Calculated properties

compound & symmetry & method & mean surface energy of the equilibrium shape, from slabs that a learned potential relaxed and DFT didn't [J/m²] & share of the equilibrium shape on its main form of face, from slabs that a learned potential relaxed and DFT didn't [%] & flatness of the equilibrium shape, from slabs that a learned potential relaxed and DFT didn't & elongation of the equilibrium shape, from slabs that a learned potential relaxed and DFT didn't & sphericity of the equilibrium shape, from slabs that a learned potential relaxed and DFT didn't \\
\hline
Ti$_{13}$B$_{12}$ & Cmmm, orthorhombic & a learned potential, on slabs that it relaxed and DFT didn't & 2.42 & 39 & 1.67 & 1.03 & 0.88 \\